crystal & symmetry & functional & result \\
\hline
Sc₃As (scandium arsenide) & Cmcm & DFT-r2SCAN & unscreened plasma frequency 1.77 eV; square root of the mean-square Fermi velocity 1.87 ×10⁵ m/s; ρ_0 × λ 32.8 ×10⁻¹⁶ Ω m²; minimum unscreened plasma frequency 0.89 eV; largest intraband plasma frequency 2.57 eV; resistivity–mean free path product along the best axis 16.8 ×10⁻¹⁶ Ω m² \\
La3CBi & Cmmm & r²SCAN+rVV10 & unscreened plasma frequency 2.93 eV; square root of the mean-square Fermi velocity 3.61 ×10⁵ m/s; ρ_0 × λ 22.2 ×10⁻¹⁶ Ω m²; minimum unscreened plasma frequency 2.23 eV; largest intraband plasma frequency 3.25 eV; resistivity–mean free path product along the best axis 18.5 ×10⁻¹⁶ Ω m² \\
Pd-Cu-Ag compound Pd₄Cu₂Ag & R3̄m & DFT-r2SCAN & unscreened plasma frequency 5.97 eV; square root of the mean-square Fermi velocity 5.35 ×10⁵ m/s; ρ_0 × λ 8.55 ×10⁻¹⁶ Ω m²; minimum unscreened plasma frequency 4.65 eV; largest intraband plasma frequency 6.53 eV; resistivity–mean free path product along the best axis 6.79 ×10⁻¹⁶ Ω m² \\
SrMgAg4Sn2 & R-3m & DFT-r2SCAN & unscreened plasma frequency 4.66 eV; square root of the mean-square Fermi velocity 8.59 ×10⁵ m/s; ρ_0 × λ 20.1 ×10⁻¹⁶ Ω m²; minimum unscreened plasma frequency 3.27 eV; largest intraband plasma frequency 5.22 eV; resistivity–mean free path product along the best axis 16.9 ×10⁻¹⁶ Ω m² \\
KBaCrS₄ (potassium barium chromium sulfide) & P2₁/m & r²SCAN+rVV10 & unscreened plasma frequency 0.68 eV; square root of the mean-square Fermi velocity 1.19 ×10⁵ m/s; ρ_0 × λ 138 ×10⁻¹⁶ Ω m²; minimum unscreened plasma frequency 0.45 eV; largest intraband plasma frequency 0.95 eV; resistivity–mean free path product along the best axis 75.1 ×10⁻¹⁶ Ω m² \\
Ti₂Pd₉Ge (titanium palladium germanide) & P4/mmm & DFT-r2SCAN & unscreened plasma frequency 1.90 eV; square root of the mean-square Fermi velocity 3.39 ×10⁵ m/s; ρ_0 × λ 50.8 ×10⁻¹⁶ Ω m²; minimum unscreened plasma frequency 1.44 eV; largest intraband plasma frequency 2.09 eV; resistivity–mean free path product along the best axis 43.0 ×10⁻¹⁶ Ω m² \\
KCuPaSe4 & P21/m & r²SCAN+rVV10 & unscreened plasma frequency 2.47 eV; square root of the mean-square Fermi velocity 7.10 ×10⁵ m/s; ρ_0 × λ 57.7 ×10⁻¹⁶ Ω m²; minimum unscreened plasma frequency 0.06 eV; largest intraband plasma frequency 4.27 eV; resistivity–mean free path product along the best axis 19.2 ×10⁻¹⁶ Ω m² \\
Sc-Ni-Cu compound Sc₂Ni₂Cu & P4/mbm & DFT-r2SCAN & unscreened plasma frequency 4.13 eV; square root of the mean-square Fermi velocity 3.80 ×10⁵ m/s; ρ_0 × λ 12.0 ×10⁻¹⁶ Ω m²; minimum unscreened plasma frequency 4.08 eV; largest intraband plasma frequency 4.24 eV; resistivity–mean free path product along the best axis 11.0 ×10⁻¹⁶ Ω m² \\
Ca2Ni3AgAs4 & P-4m2 & DFT-r2SCAN & unscreened plasma frequency 3.77 eV; square root of the mean-square Fermi velocity 5.36 ×10⁵ m/s; ρ_0 × λ 19.3 ×10⁻¹⁶ Ω m²; minimum unscreened plasma frequency 2.81 eV; largest intraband plasma frequency 4.17 eV; resistivity–mean free path product along the best axis 15.6 ×10⁻¹⁶ Ω m² \\
La4Bi2TeSe & P2/m & r²SCAN+rVV10 & unscreened plasma frequency 3.29 eV; square root of the mean-square Fermi velocity 5.61 ×10⁵ m/s; ρ_0 × λ 26.5 ×10⁻¹⁶ Ω m²; minimum unscreened plasma frequency 3.10 eV; largest intraband plasma frequency 3.42 eV; resistivity–mean free path product along the best axis 24.1 ×10⁻¹⁶ Ω m² \\
PuGa & Immm & DFT-r2SCAN & unscreened plasma frequency 2.52 eV; square root of the mean-square Fermi velocity 2.14 ×10⁵ m/s; ρ_0 × λ 24.9 ×10⁻¹⁶ Ω m²; minimum unscreened plasma frequency 2.27 eV; largest intraband plasma frequency 2.74 eV; resistivity–mean free path product along the best axis 19.3 ×10⁻¹⁶ Ω m² \\
CaLa5Ag6 & Cmmm & DFT-r2SCAN & unscreened plasma frequency 3.70 eV; square root of the mean-square Fermi velocity 4.40 ×10⁵ m/s; ρ_0 × λ 16.5 ×10⁻¹⁶ Ω m²; minimum unscreened plasma frequency 3.25 eV; largest intraband plasma frequency 4.12 eV; resistivity–mean free path product along the best axis 13.4 ×10⁻¹⁶ Ω m² \\
Hf₄ZnInC₂ (hafnium zinc indium carbide) & P6̄m2 & DFT-r2SCAN & unscreened plasma frequency 4.20 eV; square root of the mean-square Fermi velocity 5.44 ×10⁵ m/s; ρ_0 × λ 16.3 ×10⁻¹⁶ Ω m²; minimum unscreened plasma frequency 1.60 eV; largest intraband plasma frequency 5.02 eV; resistivity–mean free path product along the best axis 11.6 ×10⁻¹⁶ Ω m² \\
bcc Cr & - & DFT-r2SCAN & unscreened plasma frequency 1.98 eV; square root of the mean-square Fermi velocity 4.31 ×10⁵ m/s; ρ_0 × λ 57.2 ×10⁻¹⁶ Ω m² \\
Sr-Pd-Ga compound Sr₂Pd₂Ga₃ & C2/m & DFT-r2SCAN & unscreened plasma frequency 3.89 eV; square root of the mean-square Fermi velocity 5.68 ×10⁵ m/s; ρ_0 × λ 20.2 ×10⁻¹⁶ Ω m²; minimum unscreened plasma frequency 3.17 eV; largest intraband plasma frequency 4.71 eV; resistivity–mean free path product along the best axis 15.3 ×10⁻¹⁶ Ω m² \\
Ta2NbB4 & Immm & DFT-r2SCAN & unscreened plasma frequency 5.89 eV; square root of the mean-square Fermi velocity 7.42 ×10⁵ m/s; ρ_0 × λ 10.9 ×10⁻¹⁶ Ω m²; minimum unscreened plasma frequency 5.43 eV; largest intraband plasma frequency 6.50 eV; resistivity–mean free path product along the best axis 8.84 ×10⁻¹⁶ Ω m² \\
Ta-Ni-Ga compound TaNi₁₂Ga₃ & P4/mmm & DFT-r2SCAN & unscreened plasma frequency 2.28 eV; square root of the mean-square Fermi velocity 2.12 ×10⁵ m/s; ρ_0 × λ 24.8 ×10⁻¹⁶ Ω m²; minimum unscreened plasma frequency 1.70 eV; largest intraband plasma frequency 2.51 eV; resistivity–mean free path product along the best axis 20.3 ×10⁻¹⁶ Ω m² \\
Pd-Cu-Au compound Pd₂CuAu₄ & C2/m & DFT-r2SCAN & unscreened plasma frequency 6.33 eV; square root of the mean-square Fermi velocity 9.53 ×10⁵ m/s; ρ_0 × λ 12.0 ×10⁻¹⁶ Ω m²; minimum unscreened plasma frequency 5.60 eV; largest intraband plasma frequency 6.69 eV; resistivity–mean free path product along the best axis 10.9 ×10⁻¹⁶ Ω m² \\
Zr₆AgAs₂ (zirconium silver arsenide) & P6̄2m & DFT-r2SCAN & unscreened plasma frequency 3.09 eV; square root of the mean-square Fermi velocity 3.22 ×10⁵ m/s; ρ_0 × λ 17.6 ×10⁻¹⁶ Ω m²; minimum unscreened plasma frequency 2.16 eV; largest intraband plasma frequency 4.39 eV; resistivity–mean free path product along the best axis 8.76 ×10⁻¹⁶ Ω m² \\
Ba5In2 & Ibam & DFT-r2SCAN & unscreened plasma frequency 0.61 eV; square root of the mean-square Fermi velocity 1.66 ×10⁵ m/s; ρ_0 × λ 246 ×10⁻¹⁶ Ω m²; minimum unscreened plasma frequency 0.54 eV; largest intraband plasma frequency 0.69 eV; resistivity–mean free path product along the best axis 208 ×10⁻¹⁶ Ω m² \\
YRuSn3 & I4mm & DFT-r2SCAN & unscreened plasma frequency 3.64 eV; square root of the mean-square Fermi velocity 5.83 ×10⁵ m/s; ρ_0 × λ 22.2 ×10⁻¹⁶ Ω m²; minimum unscreened plasma frequency 3.13 eV; largest intraband plasma frequency 4.49 eV; resistivity–mean free path product along the best axis 14.8 ×10⁻¹⁶ Ω m² \\
LaFe2Al & Pmma & DFT-r2SCAN & unscreened plasma frequency 2.19 eV; square root of the mean-square Fermi velocity 2.41 ×10⁵ m/s; ρ_0 × λ 28.5 ×10⁻¹⁶ Ω m²; minimum unscreened plasma frequency 1.15 eV; largest intraband plasma frequency 3.05 eV; resistivity–mean free path product along the best axis 15.6 ×10⁻¹⁶ Ω m² \\
CaLaNi2Ge4 & Amm2 & DFT-r2SCAN & unscreened plasma frequency 4.43 eV; square root of the mean-square Fermi velocity 5.96 ×10⁵ m/s; ρ_0 × λ 15.3 ×10⁻¹⁶ Ω m²; minimum unscreened plasma frequency 3.21 eV; largest intraband plasma frequency 5.13 eV; resistivity–mean free path product along the best axis 11.2 ×10⁻¹⁶ Ω m² \\
Ba3Ag3Ga8 & Immm & DFT-r2SCAN & unscreened plasma frequency 3.25 eV; square root of the mean-square Fermi velocity 4.76 ×10⁵ m/s; ρ_0 × λ 23.7 ×10⁻¹⁶ Ω m²; minimum unscreened plasma frequency 2.98 eV; largest intraband plasma frequency 3.48 eV; resistivity–mean free path product along the best axis 19.4 ×10⁻¹⁶ Ω m² \\